At the r2SCAN+U level, CaY3Mn4O12 in Pm (T/K = 300) shows an ω at 50% κ_ph accumulation (100 nm grains) of 89 1/cm and an ω at 90% κ_ph accumulation (100 nm grains) of 326 1/cm. According to r2SCAN, NbRu2Zn in P4/mmm has an EFG tensor eigenvalue V_zz for Nb of 2.21 ×10²¹ V/m², an EFG asymmetry parameter η at the Nb site of 0.00, an absolute value of the nuclear quadrupole coupling constant of niobium of 17.1 MHz, a frequency of the uppermost Nb NQR line of 2.85 MHz, an EFG tensor eigenvalue V_zz for Ru of -7.13 ×10²¹ V/m² and an EFG asymmetry parameter η at the Ru site of 0.00. According to r2SCAN+rVV10, ordered Hg0.5Zn0.5Se in P-4m2 has an electron effective mass m* of 0.05 mₑ. At the r2SCAN+rVV10 level, RbCaRhCl6 in P312 shows an energy above the ground-state hull of 57 meV atom⁻¹, a cohesive energy per atom of 3.69 eV/atom and a mass per unit volume of 2.73 g/cc. At the r2SCAN+rVV10 level, the (110) surface plane of BiPdTe in P2_13 (Bi-terminated, with BiPd2Te beneath) shows a WF of 4.34 eV. According to r2SCAN, Tb3SbO7 in Cmcm has a maximum phonon wavenumber of 787 1/cm, a centroid of the phonon DOS of 334 1/cm, a Debye temperature θ_D from the average phonon frequency of 641 K, a width of the largest phonon bandgap of 0 1/cm, a zero-point energy of 62.1 meV atom⁻¹ and an isochoric specific heat capacity (298 K) of 0.303 J/(g K). At the r2SCAN level, IrAsS in Pca2_1 shows a maximum phonon wavenumber of 399 1/cm, a centroid of the phonon DOS of 249 1/cm, a Debye temperature θ_D from the average phonon frequency of 478 K, a width of the largest phonon bandgap of 17 1/cm, a zero-point energy of 46.4 meV atom⁻¹ and an isochoric specific heat capacity (298 K) of 0.219 J/(g K). According to r2SCAN, the (110) surface plane of CuZnAs in F-43m (10.1 Å thick film) has a WF of 4.85 eV. At the r2SCAN level, Zn2SnS4 in P-42m shows an energy above the ground-state hull of 48 meV atom⁻¹, a cohesive energy per atom of 3.30 eV/atom, a mass per unit volume of 4.02 g/cc and a formation energy with SOC of -0.722 eV/atom. According to r2SCAN, Pd5TlP in P4/mmm has a mass per unit volume of 11.48 g/cc, a cohesive energy per atom of 4.16 eV/atom and a density of states at the Fermi energy of 0.146 per eV per atom. At the PET-OMat-S (machine-learned potential) level, ZrS2 in Fm-3m shows a mean atomic volume of 20.5 Å³ per atom. According to r2SCAN, CsTi3O(PO4)(P2O7)2 in Cm has a compression modulus of 96 GPa.